Calculated properties

1. Cs2Zn3Se4 (Ibam, orthorhombic): DFT-HSE06 unit cell volume 1060 Å³, number of formula units Z 4, volume per atom 29.45 Å³
2. TiNbN2 (P-6m2): DFT-PBE unit cell volume 40.62 Å³, number of atoms in the cell 4
3. CdGePAs (R3m, rhombohedral): SevenNet-l3i5 (machine-learned potential) unit cell volume (hexagonal axes, 12 atoms) 304.2 Å³, volume per atom 25.35 Å³
4. AuAlGeSe4 (I-4): DFT-HSE06 unit cell volume 350.8 Å³, number of formula units Z 2
5. Cd4HgSe2Te3 (R3m, rhombohedral): MACE-MPA-0 (machine-learned potential) unit cell volume (hexagonal axes) 1025 Å³, number of formula units Z 3
6. Y2Sc4InN7 (R3m, rhombohedral): PET-OMat-S (machine-learned potential) unit cell volume (hexagonal axes, Z = 3) 530.5 Å³
7. VCoNi5 (Cm, monoclinic): DFT-r2SCAN unit cell volume 151.2 Å³, number of atoms in the cell 14
8. Be4ThN4 (I4/m, tetragonal): DFT-r2SCAN unit cell volume 158.8 Å³, number of formula units Z 2, volume per atom 8.820 Å³
9. PbHfF6 (P-6): r2SCAN+rVV10 unit cell volume 114.3 Å³, number of formula units Z 1, volume per atom 14.29 Å³
10. AlIn (P4/mmm, tetragonal): DFT-PBEsol unit cell volume 42.38 Å³, number of formula units Z 1
11. Fe5Co4Ge (C2/m, monoclinic): DFT-r2SCAN unit cell volume 230.8 Å³, number of atoms in the cell 20, volume per atom 11.54 Å³
12. Mg2CdZn2Se5 (I-4m2, tetragonal): DFT-r2SCAN unit cell volume 505.1 Å³, number of formula units Z 2
13. FeSb (P63/mmc): DFT-PBE unit cell volume (4 atoms) 70.92 Å³
14. Mg2C3 (Pnnm): PBEsol+D3 unit cell volume 124.9 Å³, number of formula units Z 2
15. ZrTiWN3 (P3m1, trigonal): PET-OMat-S (machine-learned potential) unit cell volume (Z = 1) 63.79 Å³, volume per atom 10.63 Å³
16. CoTeMoO6 (P2_12_12, orthorhombic): r2SCAN+rVV10 (remark: not the ground state) unit cell volume 229.8 Å³, number of formula units Z 2
17. CsBi2Br7 (P-1, triclinic): HSEsol unit cell volume (Z = 2) 731.8 Å³, volume per atom 36.59 Å³
18. CsSrH2F (P4/mmm, tetragonal): DFT (LDA) unit cell volume 103.5 Å³, number of formula units Z 1
19. Y4MgS2 (Cmcm, orthorhombic): r2SCAN+rVV10 unit cell volume 709.2 Å³, number of formula units Z 4
20. SiSn (P63mc): GFN1-xTB (tight binding) unit cell volume (4 atoms) 110.1 Å³
21. V6Pt7 (R-3m): DFT-r2SCAN (remark: doubtful) unit cell volume (hexagonal axes, 39 atoms) 604.5 Å³, volume per atom 15.50 Å³
22. HfZrC2 (R-3m, rhombohedral): DFT-PBEsol unit cell volume (hexagonal axes) 149.9 Å³, number of formula units Z 3, volume per atom 12.49 Å³
23. Tl2PdBr3Cl (Amm2): r2SCAN+rVV10 unit cell volume (Z = 2) 451.6 Å³
24. HfTaCN (P3m1, trigonal): DFT-r2SCAN unit cell volume (4 atoms) 46.92 Å³